We ran r2SCAN+U+rVV10 on V3OF11 in P1 and found that its Weiss constant θ is -14 K and its bandwidth of the spin-wave dispersion is 15 meV.
When Ag$_{2}$GaAl$_{3}$ in No. 11 is calculated with r2SCAN, the closest Ag–Al contact distance is 2.63 Å and the closest Ag–Ga contact distance is 2.64 Å.
We ran rSCAN on Rb incorporated on the Cs sublattice (Rb$_{\mathrm{Cs}}$) (14-fold site) in Cs$_{3}$PtH$_{5}$ in No. 127 (1 out of 12) (remark: doubtful: it includes the strain energy of another functional's geometry) and found that its substitution energy E$_{sub}$ is 0.16 eV.
We ran r2SCAN on BiScF$_{6}$ in No. 148 and found that its static relative permittivity is 10.0.
When a (10-10) film of Fe3Sn (about 9 Å thick, with Ge for the outermost Sn) is calculated with HSE03, the theoretical energy gap is 0.00 eV.
We ran r2SCAN+rVV10 on amorphous Hf56Zr20La19Y5 oxide (remark: a learned potential made the glass) and found that its electronic dielectric constant is 4.41 and its static dielectric constant ε$_{0}$ is 22.4.
We ran r2SCAN+U on Na2CoU2(C2O4)6·4H2O in P-1 and found that its electron density-of-states effective mass is 13 m_e, its conduction-band effective DOS at 300 K is 1.1e+21 cm⁻³, its energy of the next same-spin conduction band above the lowest conduction band is 0.00 eV, its energy offset to the CBM of the other spin channel is 0.81 eV, its hole effective mass is 16 m_e and its m*$_{DOS}$,h is 7.1 m_e.
When HfTiPd$_{2}$Cu$_{2}$Al$_{2}$ in No. 115 is calculated with r2SCAN, the ΔH$_{f}$ is -0.58 eV per atom.